Simulation summary

formula; space group; theory; remark; lowest plasmon energy (best-conducting or mean polarization) [eV]
LaSr₇Si₁₆; P6/mmm; r2SCAN+rVV10, for the best-conducting or the mean polarisation; -; 2.53
Pt₇Sb; Fm3̄m; r2SCAN, for the best-conducting or the mean polarisation; above a zero of ε1 at 5.63 eV that is too damped to count; 23.67
NiCoSi₄; P4/mmm; r2SCAN, for the best-conducting or the mean polarisation; above a zero of ε1 at 1.57 eV that is too damped to count; 20.60